Computed values

Within r2SCAN, Mg4SrY3 in P4/mmm, tetragonal is found to have a g(EF) of 0.88 per eV per atom.
Within r2SCAN, L12 FePd3 in Pm-3m is found to have a g(EF) of 0.46 per eV per atom.